- PtNiCu2Al4 (Pmmm): MACE-MPA-0 (machine-learned potential) (remark: doubtful: it relaxed to a cell whose proportions differ from the given one's by over 8%) unit-cell volume (8 atoms) 106.3 Å³
- Al2In3SbTe6 (No. 12): r2SCAN cell volume V 718.5 Å³, number of atoms in the cell 24